Calculations on ordered MoS0.5Se1.5 (#12) with PBEsol+DMFT yield an electronic specific-heat coefficient γ of 2.535 mJ/(mol K²).